compound, symmetry, theory, result
V2NiRu, P4/mmm, r²SCAN, field gradient Vzz (V) 0.78 ×10²¹ V/m²; field gradient's asymmetry (V) 0.55; quadrupole coupling size (V) 0.980 MHz; highest NQR line (V) 0.203 MHz; field gradient Vzz (Ni) -0.29 ×10²¹ V/m²; field gradient's asymmetry (Ni) 0.00
SrMg2Pd, No. 63, r²SCAN, field gradient Vzz (Sr) 5.05 ×10²¹ V/m²; field gradient's asymmetry (Sr) 0.77; quadrupole coupling size (Sr) 37.2 MHz; highest NQR line (Sr) 5.89 MHz; field gradient Vzz (Mg) 1.10 ×10²¹ V/m²; field gradient's asymmetry (Mg) 0.64
Ca2Hf3O8, No. 12, r²SCAN, field gradient Vzz (Ca) -1.44 ×10²¹ V/m²; field gradient's asymmetry (Ca) 0.51; quadrupole coupling size (Ca) 1.42 MHz; highest NQR line (Ca) 0.296 MHz
NaTl3Ce2S6, No. 12, r2SCAN+rVV10, field gradient Vzz (Na) 0.36 ×10²¹ V/m²; field gradient's asymmetry (Na) 0.93; quadrupole coupling size (Na) 0.894 MHz; highest NQR line (Na) 0.507 MHz; field gradient Vzz (Ce) 3.68 ×10²¹ V/m²; field gradient's asymmetry (Ce) 0.03
Sr6PaO8, Fm-3m, r²SCAN, field gradient Vzz (Sr) 5.31 ×10²¹ V/m²; field gradient's asymmetry (Sr) 0.54; quadrupole coupling size (Sr) 39.1 MHz; highest NQR line (Sr) 6.37 MHz
BaPdAgGe2, No. 119, r²SCAN, field gradient Vzz (Ba) 0.81 ×10²¹ V/m²; field gradient's asymmetry (Ba) 0.00; quadrupole coupling size (Ba) 4.62 MHz; highest NQR line (Ba) 2.31 MHz; field gradient Vzz (Pd) 4.12 ×10²¹ V/m²; field gradient's asymmetry (Pd) 0.00
Y3MgIr3Zn2, Amm2, r²SCAN, field gradient Vzz (Mg) -0.90 ×10²¹ V/m²; field gradient's asymmetry (Mg) 0.33; quadrupole coupling size (Mg) 4.35 MHz; highest NQR line (Mg) 1.28 MHz; field gradient Vzz (Zn) 2.21 ×10²¹ V/m²; field gradient's asymmetry (Zn) 0.88
GdY15O24, No. 5, r²SCAN, field gradient Vzz (Gd) -14.2 ×10²¹ V/m²; field gradient's asymmetry (Gd) 0.48; quadrupole coupling size (Gd) 436 MHz; highest NQR line (Gd) 226 MHz
C13H15BrO3, No. 4, r2SCAN+rVV10, field gradient Vzz (Br) 74.2 ×10²¹ V/m²; field gradient's asymmetry (Br) 0.09; quadrupole coupling size (Br) 554 MHz; highest NQR line (Br) 277 MHz
Ag3RuO4, No. 91, r²SCAN, field gradient Vzz (Ru) 1.84 ×10²¹ V/m²; field gradient's asymmetry (Ru) 0.58; quadrupole coupling size (Ru) 20.5 MHz; highest NQR line (Ru) 5.82 MHz
C20H12Ag2O4, No. 15, r2SCAN+rVV10, field gradient Vzz (Ag) -13.8 ×10²¹ V/m²; field gradient's asymmetry (Ag) 0.93
YIr3B4, No. 176, r²SCAN, field gradient Vzz (Y) 0.42 ×10²¹ V/m²; field gradient's asymmetry (Y) 0.00